Simulation summary

| Crystal | Space group | Theory | Result |
|---|---|---|---|
| C28H26Ge2 | P-1 | rVV10 | unit cell volume (Z = 1) 582.3 Å³ |
| ordered Hg0.75Zn0.25Te | Pm | LDA | unit-cell volume (8 atoms) 258.2 Å³; volume per atom 32.27 Å³ |
| Nd5NiBi2 | Pbam | r2SCAN | unit cell volume 487.8 Å³; number of formula units Z 2 |
| NaBaBiTe | P2_1/m | r2SCAN+rVV10 | unit cell volume (8 atoms) 279.6 Å³; volume per atom 34.95 Å³ |
| C14H14MnN10 | P2_1/c | r2SCAN+rVV10 | unit cell volume 782.3 Å³; number of formula units Z 2 |
| ordered InP0.5As0.5 | P-4m2 | GFN1-xTB (tight binding) | conventional cell volume (4 atoms) 109.0 Å³ |
| Tl2TeCl4Br2 | I4/mmm | PET-OMAD-S (machine-learned potential) | unit cell volume 525.5 Å³; number of formula units Z 2; volume per atom 29.19 Å³ |
| Ti2WRh | P4/mmm | PET-OMat-S (machine-learned potential) | unit cell volume (4 atoms) 61.83 Å³; volume per atom 15.46 Å³ |
| Y2Co3Al | R-3m | PBEsol | unit cell volume (hexagonal axes) 276.6 Å³; number of formula units Z 3 |
| TiRh6Au2 | Immm | r2SCAN | unit cell volume 264.0 Å³; number of formula units Z 2; volume per atom 14.67 Å³ |
| KNiF4 | P-62m | r2SCAN+U | cell volume (Z = 3) 251.6 Å³ |
| NaB7PO2N7F2 | P-1 | r2SCAN+rVV10 | unit-cell volume 494.0 Å³; number of atoms in the cell 40 |
| Cs3LaF6 | Fm-3m | PBE | cell volume V 1116 Å³; number of formula units Z 4; volume per atom 27.89 Å³ |
| SrCa2N2 | P-3m1 | PBEsol | unit cell volume (5 atoms) 90.32 Å³ |
| Tl3(BF4)F2 | P-42_1m | r2SCAN | cell volume V 395.4 Å³; number of atoms in the cell 20; volume per atom 19.77 Å³ |
| U2TaC3 | P-3m1 | r2SCAN | unit cell volume 81.24 Å³; number of atoms in the cell 6 |